Compound, Symmetry, Method, Result, expt.
Au6PdZn8, R-3, r2SCAN, ΔE_hull 79 meV per atom; cohesive energy per atom 2.62 eV per atom; density of states at the Fermi level 0.31 per eV per atom; unrenormalised electronic heat capacity coefficient 10.9 mJ/(mol K²); density ρ 11.57 g/cm3; formation energy per atom including spin-orbit coupling -0.210 eV per atom, -
C2GaGeZr4, P-6m2, r2SCAN, ΔE_hull 61 meV per atom; cohesive energy per atom 6.46 eV per atom; density of states at the Fermi level 0.32 per eV per atom; unrenormalised electronic heat capacity coefficient 6.08 mJ/(mol K²); density ρ 6.57 g/cm3, -
Al5BaCu2, Immm, r2SCAN, ΔE_hull 0.0 meV per atom; cohesive energy per atom 3.77 eV per atom; density of states at the Fermi level 0.24 per eV per atom; unrenormalised electronic heat capacity coefficient 4.56 mJ/(mol K²); density ρ 4.43 g/cm3, -
FeIn3Y2, P6_3/mmc, r2SCAN, ΔE_hull 163 meV per atom; cohesive energy per atom 3.71 eV per atom; density of states at the Fermi level 0.56 per eV per atom; unrenormalised electronic heat capacity coefficient 7.92 mJ/(mol K²); density ρ 6.95 g/cm3, -
SnSr2Zn2, C2/m, r2SCAN, ΔE_hull 96 meV per atom; cohesive energy per atom 2.39 eV per atom; density of states at the Fermi level 0.32 per eV per atom; unrenormalised electronic heat capacity coefficient 3.80 mJ/(mol K²); density ρ 4.96 g/cm3; formation energy per atom including spin-orbit coupling -0.434 eV per atom, -
strontium peroxide (SrO2), I4/mmm, "PET-MAD, harmonic, on a structure that the potential relaxed and DFT didn't", "ω_upper/ω_lower of the lowest phonon gap (MLIP, 1 if none) 2.26; zero-point energy from a machine-learned potential 48.9 meV per atom; MLIP vibrational entropy S_vib at 298 K 83.7 J/(mol K)", "standard entropy 13 cal/(mol K) (single crystal, 298 K)"
MgRh4Sr, F-43m, PBEsol+DMFT, Sommerfeld coefficient γ 22.908 mJ/(mol K²), -
SmZnGa, P63/mmc, r2SCAN, ΔE_hull 23 meV per atom; density of states at the Fermi level 0.39 per eV per atom; unrenormalised electronic heat capacity coefficient 2.79 mJ/(mol K²); density ρ 7.49 g/cm3, -